Formula, Space group, Theory, Result
Sc4Ag2ZnCd, C2/m, DFT-PBEsol, cell volume (32 atoms) 623.8 Å³
CsTlFeCrVO5(PO4), C2/m, r2SCAN+U, unit cell volume (60 atoms) 926.4 Å³
VNi2Si3, P-4m2, DFT-r2SCAN, unit cell volume 79.24 Å³; number of formula units Z 1
InGa2Si, Pmmm, DFT-r2SCAN, unit-cell volume 78.57 Å³; number of atoms in the cell 4